Calculated properties

## hexagonal LaNiSi [P-6m2]
r2SCAN results
unscreened free-carrier plasma energy ħω_p: 4.10 eV
minimum unscreened plasma energy over polarizations: 2.08 eV
lowest plasmon frequency: 13.60 eV
Q_LSP (−ε′/ε″) at 633 nm: 0.06
total solar absorptance of an opaque surface: 41 %
fraction of daylight transmitted by a 10-nm-thick film: 36 %

## skutterudite IrP3, C_P defect, in the growth that favours it most
r2SCAN with HSE06 band edges results
formation energy (E_F = E_g/2): 2.27 eV